Computed values

r2SCAN+rVV10 gives Y<sub>2</sub>Br<sub>2</sub>Cl [C2/m] an Y 4d electron count per atom (filled states) of 1.8, an occupied Y 4d band centre relative to the VBM of -2.43 eV, a Br 4p electron count per atom (filled states) of 5.3, an occupied Br 4p band centre relative to the VBM of -4.79 eV, a Cl 3p electron count per atom (filled states) of 5.4 and an occupied Cl 3p band centre relative to the VBM of -6.14 eV.
AM05 predicts that Pt<sub>3</sub>Cr [I4/mmm] (spins up-down-up-down) has a DOS near E<sub>F</sub> (about ±0.4 eV) of 1.052 states/eV per atom, a largest on-site spin moment of 2.415 μ_B and a relative energy (ferromagnetic start = 0) of -92.42 meV per Cr atom. Experimentally, Pt3Cr (Pm-3m) has an ordered moment of 2.22 μB (for Cr, 300 K, ordered alloy).
r2SCAN+rVV10 predicts that Cmcm TaB(010) on P63mc GaN(10-10) (remark: this method failed a lab check: work of separation) has a W<sub>sep</sub> of 3.62 J/m².
DFT (PBEsol) predicts that Ni<sub>3</sub>CoPtFe<sub>5</sub> [P4mm] (+1.6% biaxial strain in the (001) plane) has an a-axis lattice constant of 2.598 angstrom, a unit cell dimension c of 17.04 angstrom, a calculated density of 10.24 g/cm³, a mean nearest-neighbour distance of 2.476 angstrom, a minimum first-shell coordination distance d<sub>min</sub> of Fe of 2.414 angstrom and a longest Fe bond length in the first coordination shell of 2.657 angstrom.
r2SCAN meta-GGA gives OsSm<sub>3</sub> [Pnma] an elastic constant C<sub>11</sub> of 98.2 GPa, an elastic constant C<sub>12</sub> of 47.8 GPa, an elastic constant C<sub>13</sub> of 49.5 GPa, an elastic constant C<sub>22</sub> of 82.3 GPa, an elastic constant C<sub>23</sub> of 39.5 GPa and an elastic constant C<sub>33</sub> of 82.2 GPa.
r2SCAN meta-GGA gives IrMg<sub>3</sub>O<sub>6</sub> [R-3] (at 300 K) an intragranular κ<sub>lat</sub> along the a axis (grain size 100 nm) of 3.9 W/mK, a lattice thermal conductivity κ<sub>L</sub> of an individual 100 nm crystallite along the b axis of 3.9 W/mK and a lattice thermal conductivity along the c axis within a single 100 nm grain of 3.5 W/mK.
a model fitted to full electron-phonon transport (PBEsol, on bands fitted to HSE06's) predicts that Cd<sub>2</sub>SiS<sub>4</sub> [I-42m] has an n-type PF_max (averaged over directions, model fitted to full electron-phonon matrix elements) of 3.4 μW/(cm K²).
r2SCAN+rVV10 predicts that In<sub>2</sub>ScNaI<sub>6</sub> [R3] has an energy above the ground-state hull of 50 meV/atom, an E<sub>coh</sub> of 2.96 eV atom⁻¹, a calculated density of 4.51 g/cm³ and a formation energy E<sub>f</sub> calculated with spin–orbit coupling (SOC) of -1.010 eV atom⁻¹.
PET-OMat-S (machine-learned potential) predicts that Ba<sub>La</sub> (15-fold site) in SnZn<sub>5</sub>La<sub>2</sub> [P2<sub>1</sub>/m] (1 in 8) has a substitutional energy of 1.30 eV.
SCAN+rVV10 gives Sn<sub>3</sub>Ti<sub>2</sub>S<sub>7</sub>Se<sub>3</sub> [P3m1] (-0.75% uniaxial strain along [11-20]) (remark: doubtful: the cells may differ in a second way, such as a distortion that only some of them made, so their differences needn't come from the stated change) a theoretical direct band gap of 0.484 eV.
r2SCAN and HSE06 gives Ti<sub>3</sub>Cu<sub>2</sub>O<sub>8</sub> [C2/m] a max. polar LO freq. of 766 cm^-1.
r2SCAN meta-GGA predicts that KC<sub>2</sub>O<sub>2</sub>N<sub>5</sub> [P-1] has an energy above the ground-state hull of 669 meV/atom, an E<sub>coh</sub> of 4.59 eV atom⁻¹ and a calculated density of 2.11 g/cm³.